Calculated properties

We ran r2SCAN on SrCs2F4 (I4/mmm) (at 1 gigapascals) (remark: without LO-TO splitting) and found that its highest phonon wavenumber at q = 0 (without LO–TO splitting) is 394 cm-1.
We ran r²SCAN+rVV10 on PbO (Pmn21) (remark: without LO-TO splitting) and found that its highest phonon wavenumber at q = 0 (without LO–TO splitting) is 434 cm-1.
When ThCr2Si2-type Ni2LaAs2 (under biaxial strain of +1.5% in the (001) plane) is calculated with PBEsol (remark: without LO-TO splitting), the highest phonon wavenumber at q = 0 (without LO–TO splitting) is 240 cm-1.
When C4H10F4GeS2 (P21/c) (at 4.5 gigapascals) is calculated with rVV10 (remark: without LO-TO splitting), the highest phonon wavenumber at q = 0 (without LO–TO splitting) is 3131 cm-1.
When AuIn3P4 (I-42m) is calculated with PET-OMAD-S (machine-learned potential) (remark: without LO-TO splitting), the highest phonon wavenumber at q = 0 (without LO–TO splitting) is 318 cm-1.
When MoTaSi4C6 (P3m1) is calculated with r2SCAN (remark: without LO-TO splitting), the highest phonon wavenumber at q = 0 (without LO–TO splitting) is 814 cm-1.
When ordered Mg0.2Cd0.8Se (R3m) is calculated with r2SCAN (remark: without LO-TO splitting), the highest phonon wavenumber at q = 0 (without LO–TO splitting) is 301 cm-1.
When ScHf3P2 (P-4m2) is calculated with PET-OMat-S (machine-learned potential) (remark: without LO-TO splitting), the highest phonon wavenumber at q = 0 (without LO–TO splitting) is 335 cm-1.